Calculated properties

Compound & Space group & Method & Mean Ca Bader volume [Å^3] & Mean N Bader volume [Å^3] & Mean S Bader volume [Å^3] \\
\hline
Ca$_{3}$NS & C2/c & DFT-r2SCAN & 17.3 & 23.5 & 33.7 \\